| crystal | space group | theory | remark | result |
|---|---|---|---|---|
| orthorhombic Lu2UO6 | Immm | r2SCAN | - | magnetic moment per formula unit 0.00 μB |
| Pt2Cu2Be | I4/mmm | r2SCAN | - | magnetic moment 0.00 μB/formula unit |
| tetragonal Nb2Sn5 | P4/mbm | r2SCAN+rVV10 | - | net moment 0.00 μB per formula unit |
| tetragonal ScMnRh2 | P4/mmm | PBEsol | - | magnetic moment per formula unit 4.28 μB |
| orthorhombic La4Ga6O15 | Ima2 | r2SCAN+rVV10 | - | total spin moment 0.00 μB/formula unit |
| CaRuSb | P4/nmm | r2SCAN | - | total magnetic moment per formula unit 0.00 μB |
| Fe2Mo3O8 | P63mc | r2SCAN | - | net moment per formula unit 0.00 μB |
| Lu2Mn2O7 | Fd-3m | r2SCAN+U | - | net magnetic moment 6.00 μB/formula unit |
| cubic Li2MgSi | Fm-3m | r2SCAN | - | total magnetic moment per formula unit 0.00 μB |
| trigonal Mo2CH | P-3m1 | r2SCAN | - | net magnetic moment 0.00 μB per formula unit |
| rhombohedral Mg3FeNi8O16 | R3m | PBE+U | another spin order may be lower | magnetic moment 14.0 μB per formula unit |
| monoclinic Tl2PtI6 | P21/c | r2SCAN+rVV10 | - | net moment per formula unit 0.00 μB |
| orthorhombic KBa2LaS4 | Cmmm | r2SCAN+rVV10 | - | magnetic moment per formula unit 0.00 μB |
| monoclinic Cu2ZnSnO4 | P2/c | HSE06 | - | total magnetic moment per formula unit 0.00 μB |
| Li2SrNpBr8 | P-1 | r2SCAN+U | - | net magnetic moment per formula unit 3.0 μB |
| monoclinic MoPt2S6 | C2/m | HSE06 | another spin order may be lower | total spin moment 2.00 μB/formula unit |
| orthorhombic CoICl | Pna21 | r2SCAN+U+rVV10 | - | magnetic moment per formula unit 0.00 μB |
| monoclinic VTc2O8 | C2/m | r2SCAN+rVV10 | - | total magnetic moment 0.00 μB per formula unit |
| hexagonal BaAgSb | P63/mmc | r2SCAN+rVV10 | - | magnetic moment 0.00 μB/formula unit |
| orthorhombic MgBeSe2 | Cmmm | HSE06 | - | net moment per formula unit 0.00 μB |
| orthorhombic Fe2Pd | Cmmm | HSE06 | another spin order may be lower | magnetic moment 6.70 μB per formula unit |
| perovskite PbRuO3 | Pnma | r2SCAN | - | total magnetic moment per formula unit 2.0 μB |
| Nb6AlBi | P4/mmm | PBEsol | - | magnetic moment 0.00 μB/formula unit |
| tetragonal Mn5Al | P4/mmm | r2SCAN | doubtful; other calculations of this phase find no net moment | total magnetic moment 7.99 μB/formula unit |